Calculated properties

Q: What does r2SCAN+U give for V2NiO6 in C2/m (temperature: 300 K)?
A: The lattice thermal conductivity is 5.2 W/(m K), the lattice contribution to thermal conductivity in the isotopically pure limit is 5.2 W/(m K), the phonon thermal conductivity κph in grains of size 100 nm is 4.2 W/(m K), the thermal diffusivity α (lattice only) is 1.9 mm²/s, the CV/V is 2.72 MJ/(m³ K) and the heat-capacity-weighted anharmonic phonon linewidth as a percentage of frequency is 3.4.

Q: What does r2SCAN+rVV10 give for P63/mmc Co(0001) on P63/mmc InGaO3(0001)?
A: The minimum atom–atom distance between film and substrate is 1.89 Å and the interface dipole is -0.81 eV.

Q: What does PET-OMat-S (machine-learned potential) give for Sn2AuAg in P4/mmm?
A: The formation enthalpy is 0.00 eV/atom.

Q: What does DFT (LDA) give for Ni3PtCo in R3m?
A: The net magnetic moment μ is 0.78 Bohr magnetons per atom.

Q: What does DFT-r2SCAN give for Tb(CH3ON)2(HCO2)3 in C2?
A: The N–H nearest-neighbor distance is 1.01 Å, the H–C nearest-neighbor distance is 1.09 Å, the C–O nearest-neighbor distance is 1.25 Å and the Tb–O nearest-neighbor distance is 2.32 Å.

Q: What does DFT-r2SCAN give for AlCu in P2_12_12_1?
A: The mean Bader effective charge QB of Cu is -1.21 e and the mean Bader effective charge QB of Al is 1.21 e.

Task: estimate the DFT-r2SCAN result for Pt2Ba in Fd-3m.
Answer: ε″ (interband, 0.5 eV) 28, ε″ (interband, 0.75 eV) 22, ε″ (interband, 1 eV) 24, ε″ (interband, 1.25 eV) 18, ε″ (interband, 1.5 eV) 22 and ε″ (interband, 2 eV) 28

Q: What does r2SCAN+rVV10 give for P6/mmm TaB2(10-11)/P4/mmm Sr2Nb5O9(001)?
A: The separation work is 1.50 J/m², the minimum atom–atom distance between film and substrate is 2.31 Å and the contact potential difference Φ(TaB2) − Φ(Sr2Nb5O9) is 3.18 eV.